DFT results

ReSSe$_3$Ti (space group P3m1, No. 156) by DFT-r2SCAN (remark: another spin order may be lower) => total spin moment 0.65 μB per formula unit
Mn$_3$N (space group P6$_3$22, No. 182) by optB88-vdW (remark: not the ground state) => total magnetic moment 2.51 μB per formula unit
CuGd$_3$O$_6$ (space group P$\bar{1}$, No. 2) by DFT-r2SCAN => magnetic moment 0.00 μB/formula unit
Bi$_2$Pd$_3$S$_2$ (space group C2/m, No. 12) by DFT-r2SCAN => total spin moment per formula unit 0.00 μB
K7Hg4TlTe4 (space group P-43m) by r2SCAN+rVV10 => net magnetic moment 0.00 μB/formula unit
Co3Ge (space group P63/mmc) by DFT-r2SCAN (remark: the magnetic order is undecided) => total magnetic moment 4.4 μB per formula unit
Cl$_4$FeLi (space group Cmmm, No. 65) by DFT-HSE06 => net magnetic moment per formula unit 0.00 μB
LaS$_6$Sb$_3$ (space group P2$_1$/c, No. 14) by HSEsol => magnetic moment per formula unit 0.00 μB
BiS$_2$Sc$_4$ (space group Cmcm, No. 63) by DFT-r2SCAN => total spin moment per formula unit 0.00 μB
γ′-NNi$_4$ by optB86b-vdW+SOC => net moment 1.30 μB per formula unit
MnNiSi (space group P-62m) by DFT-r2SCAN (remark: the magnetic order is undecided) => magnetic moment 3.28 μB/formula unit
La3MgAlS7 (space group P63) by DFT-HSE06 => total spin moment 0.00 μB/formula unit
Ca$_8$CoF$_{48}$Si$_8$ (space group P1, No. 1) by DFT-r2SCAN => magnetic moment 3.00 μB per formula unit
RbOH·H2O (space group Cmc21) by r2SCAN+D3 => net moment per formula unit 0.00 μB
CdInSbTe (space group R3m, No. 160) by DFT-r2SCAN => magnetic moment 0.00 μB per formula unit
CrNaSe$_2$ (space group R$\bar{3}$m, No. 166) by PBEsol+U => net magnetic moment 3.0 μB per formula unit
CaMnNiO$_4$ (space group Pmmn, No. 59) by DFT-r2SCAN => total spin moment 0.01 μB/formula unit
AuSbSi (space group R3m, No. 160) by DFT-r2SCAN => total spin moment 0.00 μB per formula unit
AcO$_6$RhTc (space group P312, No. 149) by DFT-r2SCAN => total magnetic moment per formula unit 0.00 μB
O$_6$PoW (space group R$\bar{3}$, No. 148) by r2SCAN+U => magnetic moment per formula unit 0.00 μB
BCuF$_6$ (space group C2/m, No. 12) by DFT-r2SCAN => magnetic moment per formula unit 0.00 μB
Al$_4$Ce (space group I4/mmm, No. 139) by r2SCAN+rVV10 => net magnetic moment per formula unit 0.91 μB
MgPdIn (space group I4mm) by r2SCAN+rVV10 => net magnetic moment 0.00 μB per formula unit
GaMnO$_5$Sr$_2$ (space group P4/mmm, No. 123) by r2SCAN+U => net magnetic moment 0.00 μB per formula unit
AlGeMg (space group P4/nmm, No. 129) by r2SCAN+rVV10 => total spin moment 0.00 μB/formula unit
CrNiSb (space group F$\bar{4}$3m, No. 216) by DFT-PBEsol => magnetic moment per formula unit 3.01 μB
Magnéli phase O$_9$V$_5$ by AM05 => magnetic moment 6.99 μB per formula unit
GeIr (space group P6$_3$/mmc, No. 194) by DFT-r2SCAN => net moment 0.00 μB/formula unit
MgTe$_2$Zn (space group Pna2$_1$, No. 33) by DFT-r2SCAN => net moment 0.00 μB/formula unit
Sb$_2$ThY (space group I4$_1$/amd, No. 141) by r2SCAN+rVV10 => magnetic moment 0.00 μB/formula unit
B2 AlRu (space group Pm$\bar{3}$m, No. 221) by HSEsol => magnetic moment per formula unit 0.2 μB
BaLaO (space group P4/nmm, No. 129) by DFT-r2SCAN (remark: the magnetic order is undecided) => total magnetic moment 0.00 μB/formula unit